Computed values

r2SCAN+rVV10 predicts that triclinic C₃₁H₃₂BrN₃O₃ [P1] has a N 2p orbital occupancy per atom of 3.5, a N 2p-band center vs. VBM (occupied states) of -4.03 eV, a Br 4p orbital occupancy per atom of 5.0 and a Br 4p-band center vs. VBM (occupied states) of -2.48 eV. PET-OMat-S (machine-learned potential) gives Ti2Nb3CN4 [P-6m2] a bulk elastic modulus of 272 GPa. r²SCAN gives tetragonal BaCaAg [I4mm] an energy of cohesion of 2.49 eV/atom and a crystal density of 4.30 g/cm^3. r²SCAN predicts that La2ZnRhO6 [R-3] has an average Bader volume per La atom of 17.7 Å^3, an average Bader volume per Zn atom of 8.0 Å^3, an average Bader volume per Rh atom of 10.5 Å^3 and an average Bader volume per O atom of 11.6 Å^3. r²SCAN predicts that the (10-10) surface of epsilon-NiIn [P6/mmm] (ending in half a plane of NiIn over In) has a work function φ of 4.20 eV. r²SCAN predicts that trigonal TiPtZn [P3̄m1] has an average Bader volume per Ti atom of 9.4 Å^3, an average Bader volume per Pt atom of 23.0 Å^3 and an average Bader volume per Zn atom of 13.3 Å^3. PET-OMat-S (machine-learned potential) predicts that tetragonal ZrTiSi [I4/mmm] (+2.4% biaxial strain in the (001) plane, other dimensions held) has an E_strain of 17.11 meV/atom and a ⟨σ∥⟩ (tension positive) of 6.082 GPa. r2SCAN+U gives orthorhombic MoO(PO₄) [Pnma] a shear modulus G of 40.9 GPa, a modulus of elasticity of 101 GPa, a Poisson's ratio of 0.23, a crystal density of 3.83 g/cm^3, a bulk modulus of elasticity of 49.8 GPa and a universal anisotropy of 2.3. Experimentally, MoO(PO4) (P4/n) has a density of 4.19 g/cm³ (single crystal, X-ray density, X-ray diffraction). r2SCAN+rVV10 predicts that an Au(110) [Fm3̄m]/V₂MoO₈(010) [Cmm2] junction has a closest atomic contact across the interface of 2.22 Å and an interface dipole of -1.05 eV. HISS predicts that B19 TiAu martensite has a magnetic moment of 0.73 μB/atom. r²SCAN predicts that tetragonal Pd₅HgP [P4/mmm] has a unit cell dimension a of 3.946 Å and a c-axis length of 7.039 Å. r2SCAN+U predicts that trigonal CrWMoO₆ [P3̄1c] has a crystal density of 7.11 g/cm^3.